First-principles data

| formula | space group | functional | result | experiment |
|---|---|---|---|---|
| Ac2O2Se | P63/mmc | r²SCAN+rVV10 | modulus of rigidity (G) 45 GPa; Young's modulus 117 GPa | - |
| cubic SrMg16Al12 | I-43m, #217 | DFT-r2SCAN | modulus of rigidity (G) 26.5 GPa; Young's modulus 68.2 GPa; Poisson ratio 0.29; density 2.27 g/cm3; bulk modulus (K) 53.0 GPa; A_U 0.26 | - |
| tetragonal La2CoPdN | P4/mmm, #123 | DFT-r2SCAN | modulus of rigidity (G) 39.6 GPa; Young's modulus 105 GPa; Poisson ratio 0.33; density 7.66 g/cm3; bulk modulus (K) 101 GPa; A_U 1.6 | - |
| trigonal CsReSiN4 | P-3m1, #164 | r²SCAN+rVV10 | modulus of rigidity (G) 32 GPa; Young's modulus 81 GPa | - |
| monoclinic ordered MgSn0.5Ge0.5P2 | Pc, #7 | DFT-r2SCAN | modulus of rigidity (G) 32 GPa; Young's modulus 82 GPa | - |
| Mn2Al13 | P-1 | DFT-r2SCAN | modulus of rigidity (G) 43.6 GPa; Young's modulus 112 GPa; Poisson ratio 0.28; density 3.27 g/cm3; bulk modulus (K) 85.5 GPa; A_U 1.3 | - |
| tetragonal Ti2GaSb3 | P-4m2, #115 | DFT-r2SCAN | modulus of rigidity (G) 72.7 GPa; Young's modulus 175 GPa; Poisson ratio 0.20; density 7.24 g/cm3; bulk modulus (K) 98.1 GPa; A_U 0.15 | - |
| α-Fe | - | DFT-r2SCAN | modulus of rigidity (G) 67 GPa; Young's modulus 177 GPa | shear modulus 81 GPa (industrial pure iron), Young's modulus 197 GPa (refined iron) |
| monoclinic Ba2AlTe4 | P21/m, #11 | r²SCAN+rVV10 | modulus of rigidity (G) 15.6 GPa; Young's modulus 39.7 GPa; Poisson ratio 0.28; density 5.29 g/cm3; bulk modulus (K) 28.8 GPa; A_U 1.8 | - |
| orthorhombic Sr6PdAu5 | Cmmm, #65 | DFT-r2SCAN | modulus of rigidity (G) 19.5 GPa; Young's modulus 50.9 GPa; Poisson ratio 0.31; density 8.23 g/cm3; bulk modulus (K) 44.3 GPa; A_U 0.01 | - |
| hexagonal Ba3Mn2TiO9 | P63/mmc, #194 | r²SCAN+U | modulus of rigidity (G) 93.1 GPa; Young's modulus 231 GPa; Poisson ratio 0.24; density 6.22 g/cm3; bulk modulus (K) 149 GPa; A_U 0.10 | - |
| orthorhombic La2RhSi | Amm2, #38 | DFT-r2SCAN | modulus of rigidity (G) 13.8 GPa; Young's modulus 38.6 GPa; Poisson ratio 0.40; density 6.76 g/cm3; bulk modulus (K) 64.2 GPa; A_U 2.0 | - |
| rhombohedral Co5AlO8 | R-3m, #166 | r²SCAN+U | modulus of rigidity (G) 91.5 GPa; Young's modulus 240 GPa; Poisson ratio 0.31; density 5.64 g/cm3; bulk modulus (K) 214 GPa; A_U 0.54 | - |
| Sc12C5O | C2/m | DFT-r2SCAN | modulus of rigidity (G) 43.6 GPa; Young's modulus 112 GPa; Poisson ratio 0.29; density 3.27 g/cm3; bulk modulus (K) 85.7 GPa; A_U 4.0 | - |
| orthorhombic Nb2Au | Fmmm, #69 | DFT-r2SCAN | modulus of rigidity (G) 50.2 GPa; Young's modulus 138 GPa; Poisson ratio 0.37; density 12 g/cm3; bulk modulus (K) 179 GPa; A_U 1.4 | - |
| orthorhombic ordered Sr0.25Ca0.75Ge0.25Si0.75 | Pmm2, #25 | DFT-r2SCAN | modulus of rigidity (G) 37.6 GPa; Young's modulus 90.8 GPa; Poisson ratio 0.21; density 3.03 g/cm3; bulk modulus (K) 51.7 GPa; A_U 0.19 | - |
| Ba2Au2BiAs | P-6m2 | r²SCAN+rVV10 | modulus of rigidity (G) 28.9 GPa; Young's modulus 73.2 GPa; Poisson ratio 0.27; density 8.85 g/cm3; bulk modulus (K) 49.3 GPa; A_U 0.32 | - |
| orthorhombic CuMg14HgO16 | Pmmm, #47 | r²SCAN+U | modulus of rigidity (G) 107 GPa; Young's modulus 264 GPa | - |
| orthorhombic NiPt3Cu4 | Immm, #71 | DFT-r2SCAN | modulus of rigidity (G) 68.8 GPa; Young's modulus 185 GPa; Poisson ratio 0.35; density 14.4 g/cm3; bulk modulus (K) 199 GPa; A_U 1.0 | - |
| Sr2ZnBiSb | Cmc21 | r²SCAN+rVV10 | modulus of rigidity (G) 20.5 GPa; Young's modulus 51.6 GPa; Poisson ratio 0.26; density 5.87 g/cm3; bulk modulus (K) 32.5 GPa; A_U 1.3 | - |
| triclinic SrAgP3O9 | P-1, #2 | DFT-r2SCAN | modulus of rigidity (G) 24.3 GPa; Young's modulus 64.2 GPa; Poisson ratio 0.32; density 3.81 g/cm3; bulk modulus (K) 54.9 GPa; A_U 1.3 | - |
| monoclinic Hg2BeTe3 | Cc, #9 | DFT-r2SCAN | modulus of rigidity (G) 20 GPa; Young's modulus 53 GPa | - |
| rhombohedral Mg2GaSbO6 | R3, #146 | DFT-r2SCAN | modulus of rigidity (G) 97 GPa; Young's modulus 247 GPa | - |
| tetragonal In2GeTe | I-42d, #122 | r²SCAN+rVV10 | modulus of rigidity (G) 20.8 GPa; Young's modulus 54.1 GPa; Poisson ratio 0.30; density 5.54 g/cm3; bulk modulus (K) 45.4 GPa; A_U 0.65 | - |